Simulation summary

HSE06 gives a H interstitial in AgYTe₂ (P4̄2₁m) a transition level above valence band (+1/-1) of 0.71 eV and a transition level below conduction band (+1/-1) of 0.74 eV.
r2SCAN+rVV10 with HSE06 band edges predicts that a Pb-for-Bi substitution in BiO₄I (Pca2₁) (remark: further charges may be stable) has a transition level above valence band (+1/-1) of 1.16 eV and a transition level below conduction band (+1/-1) of 2.39 eV.
r2SCAN with HSE06 band edges predicts that a C-for-O substitution in BiAg₃O₃ (I4₁) (crystallographic site 8b, atomic coordinates (0.04, 0.91, 0.66)) has a transition level above valence band (+2/+1) of 0.85 eV and a transition level below conduction band (+2/+1) of 1.77 eV.
r2SCAN with HSE06 band edges gives a Gd-for-Sr substitution in HfSrSi₃O₉ (P6̄c2) (remark: 4f levels left out) a transition level above valence band (+1/0) of 5.42 eV.
HSE06 predicts that a Li-for-Cd substitution in SnCdAg₂S₄ (I4̄2m) has a transition level above valence band (0/-1) of 0.09 eV and a transition level below conduction band (0/-1) of 1.22 eV.
r2SCAN with HSE06 band edges predicts that a Ge-for-Sb substitution in half-Heusler RuNbSb has a transition level above valence band (0/-1) of 0.01 eV and a transition level below conduction band (0/-1) of 1.01 eV.
HSE06 predicts that a F-for-Te substitution in hexagonal GaTe (P6₃/mmc) has a transition level above valence band (+1/0) of 0.20 eV, a transition level below conduction band (+1/0) of 0.69 eV, a transition level above valence band (0/-1) of 0.26 eV and a transition level below conduction band (0/-1) of 0.64 eV.
HSE06 gives a B-for-Al substitution in Al₄₀O₆₀ glass (at.%) (mean across sites) (remark: this method failed its lab check; a learned potential made the glass; the carrier often lies away from the defect) a transition level above valence band (+1/0) of 0.61 eV and a transition level below conduction band (+1/0) of 4.86 eV.
PBE0 gives a Zr–F defect pair (Zr_Hf–Fᵢ) in monoclinic HfO₂ (remark: Zr_Hf–F_i(+1) can rearrange into a lower defect; the host may rearrange around Zr_Hf–F_i(0); Zr_Hf–F_i can rearrange into a lower defect) a transition level above valence band (+1/0) of 0.88 eV.
HSE06 predicts that La on Ca's site next to Y on Ca's site in CaF2 (Fm-3m) has a transition level above valence band (+2/+1) of 7.94 eV and a transition level below conduction band (+2/+1) of 1.51 eV.
DD-RSH-CAM predicts that a Li-for-Zn substitution in ZnMgO₂ (P3m1) (remark: further charges may be stable) has a transition level above valence band (0/-1) of 1.96 eV and a transition level below conduction band (0/-1) of 3.47 eV.
DD-RSH-CAM predicts that a Se-for-Br substitution in Cu₃P₄S₃Br₃ (Pnma) (crystallographic site 8d, x/a = 0.2, y/b = 0.05, z/c = 0.84) has a transition level above valence band (+1/0) of 0.08 eV, a transition level below conduction band (+1/0) of 3.59 eV, a transition level above valence band (0/-1) of 1.88 eV and a transition level below conduction band (0/-1) of 1.79 eV.
r2SCAN with HSE06 band edges predicts that a N-for-O substitution in GeSi₃O₈ (P3₂21) (6c (0.06, 0.85, 0.56)) (remark: further charges may be stable) has a transition level above valence band (0/-1) of 3.62 eV and a transition level below conduction band (0/-1) of 3.35 eV.
r2SCAN+rVV10 with HSE06 band edges predicts that Ge on the S site in GeS₂ (P4₂/nmc) (remark: further charges may be stable) has a transition level above valence band (0/-2) of 2.26 eV and a transition level below conduction band (0/-2) of 0.00 eV.
HSE06 gives a Cl–H defect pair (Cl_Te–Hᵢ) in zinc-blende CdTe (F4̄3m) a transition level above valence band (+2/0) of 0.61 eV and a transition level below conduction band (+2/0) of 0.91 eV.
HSE06 predicts that a Te interstitial in Zn₃Te₂Se (Cc) has a transition level above valence band (+2/0) of 0.40 eV and a transition level below conduction band (+2/0) of 1.82 eV.
HSE06 predicts that a F-for-O substitution in tetragonal perovskite TiBaO₃ (crystallographic site 1b, atomic coordinates (0.5, 0.5, 0.04)) (remark: further charges may be stable; By its imaginary polar vibration the perfect crystal would distort at 0 K, and these numbers are for the undistorted form) has a transition level above valence band (+1/0) of 3.01 eV and a transition level below conduction band (+1/0) of 0.34 eV.
HSE06 gives a C interstitial in Al₅₀N₅₀ glass (at.%) (mean across sites) (remark: this method failed its lab check in oxides; a learned potential made the glass) a transition level above valence band (-1/-2) of 2.57 eV, a transition level below conduction band (-1/-2) of 0.95 eV, a transition level above valence band (+2/0) of 1.87 eV, a transition level below conduction band (+2/0) of 1.64 eV, a transition level above valence band (0/-2) of 2.48 eV and a transition level below conduction band (0/-2) of 1.03 eV.
r2SCAN predicts that a Cu–vacancy defect pair (Cu_Ga–V_As) in zinc-blende GaAs (F4̄3m) has a transition level above valence band (+1/-1) of 0.28 eV.
DD-RSH-CAM predicts that a missing P atom in BaSi₇P₁₀ (P1) (1a site at (0.54, 0.17, 0.91)) has a transition level above valence band (+1/0) of 0.76 eV, a transition level below conduction band (+1/0) of 0.62 eV, a transition level above valence band (0/-1) of 1.10 eV and a transition level below conduction band (0/-1) of 0.29 eV.
r2SCAN with HSE06 band edges gives a Pr-for-K substitution in KSnO₅P (Pna2₁) (4a site at (0.13, 0.78, 0.26)) (remark: further charges may be stable; 4f levels left out) a transition level above valence band (+2/0) of 3.81 eV and a transition level below conduction band (+2/0) of 1.38 eV.
DD-RSH-CAM gives Al on the N site in Al₃ScN₄ (Cm) (2a site at (0.3, 0, 0.29)) (remark: further charges may be stable) a transition level above valence band (+4/0) of 3.44 eV, a transition level below conduction band (+4/0) of 2.20 eV, a transition level above valence band (0/-1) of 3.90 eV, a transition level below conduction band (0/-1) of 1.74 eV, a transition level above valence band (-1/-2) of 4.50 eV and a transition level below conduction band (-1/-2) of 1.14 eV.
HSE06 predicts that a Si interstitial in LiSi₂N₃ (Cmc2₁) has a transition level above valence band (+3/+2) of 2.19 eV, a transition level below conduction band (+3/+2) of 4.32 eV, a transition level above valence band (+2/+1) of 3.04 eV and a transition level below conduction band (+2/+1) of 3.47 eV.
r2SCAN with HSE06 band edges predicts that a Li-for-Cd substitution in GaCdPS (R3m) (remark: further charges may be stable) has a transition level above valence band (0/-1) of 0.39 eV and a transition level below conduction band (0/-1) of 1.74 eV.